{"formula": "TiAgAl3", "sg": "P3m1", "xc": "EAM (force field)", "cell volume [Å³]": 99.60, "number of atoms in the cell": 5, "volume per atom [Å³]": 19.92}
{"formula": "IrNiSi2", "sg": "Pmn21", "xc": "DFT (PBEsol)", "cell volume (8 atoms) [Å³]": 105.0}